C8H20F4O4Te [P21] by r2SCAN+rVV10 -> E_form -0.60 eV/atom
Ba4ZnTiTa2O12 [P4/mmm] by DFT-r2SCAN -> E_form -3.17 eV/atom